Computed values

crystal & method & result \\
\hline
SiO₂(100) [P4₁2₁2] on a rhombohedral KLuS₂(10-14) substrate & r2SCAN+rVV10 & shortest distance across 2.06 Å \\
cubic LaPb₃(100) on a monoclinic Zn₃Mo₂O₉(10-2) substrate & r2SCAN+rVV10 & shortest distance across 2.29 Å; interface dipole -1.01 eV \\
cubic RhSi(110) on a cubic LiBr(110) substrate & r2SCAN+rVV10 & shortest distance across 2.86 Å; interface dipole 0.51 eV \\
rhombohedral PdCoO₂(0001) on a trigonal GaPO₄(0001) substrate & r2SCAN+rVV10 & shortest distance across 2.05 Å; interface dipole -1.69 eV \\
rhombohedral Bi(0001) on a tetragonal SrMoO₄(001) substrate & r2SCAN+rVV10 & shortest distance across 3.13 Å; interface dipole -0.112 eV \\
cubic CoAl(110) on an orthorhombic InGaN₂(100) [wurtzite (11-20)] substrate & r2SCAN+rVV10 & shortest distance across 2.05 Å; interface dipole 0.19 eV \\
cubic SiC₂N₄(111) on a rhombohedral MoS₂(0001) substrate & r2SCAN+rVV10 & shortest distance across 2.33 Å \\
cubic FeCo(110) on an orthorhombic ScAlN₂(110) [wurtzite (10-10)] substrate & r2SCAN+rVV10 & shortest distance across 2.00 Å; interface dipole 2.23 eV \\
monoclinic CuAl(11-2) on a trigonal SrZn₂As₂(10-11) substrate & r2SCAN+rVV10 & shortest distance across 2.39 Å; interface dipole 0.721 eV \\
SiC(100) [F-43m] on an orthorhombic PbZrO₃(001) substrate & r2SCAN+rVV10 & shortest distance across 1.70 Å \\
hexagonal Pm(0001) on an orthorhombic YF₃(111) substrate & r2SCAN+rVV10 & shortest distance across 2.29 Å; interface dipole 0.94 eV \\
SiO₂(100) [I-42d] on an orthorhombic CuSbS₂(100) substrate & r2SCAN+rVV10 & shortest distance across 1.67 Å \\